With r²SCAN + spin-orbit coupling, we obtain for Co4Fe3Ti (space group Pmmm) a magnetic anisotropy field of 0.23 T, a magnetic hardness parameter of 0.25, a bound on the energy product of 295 kJ/m³ and a spin magnetisation of 1.87 T.